Computed values

Na₄Ba₂SrAs₄ (Immm, #71); r2SCAN+rVV10 shifted to the HSE06 gap; long-wavelength refractive index: 2.84; ion-clamped dielectric constant: 8.04; RI at 589 nm: 3.11; birefringence in the long-wavelength limit: 0.150; optical anisotropy Δn (589 nm): 0.216; direct absorption onset at α = 1 μm⁻¹: 0.94 eV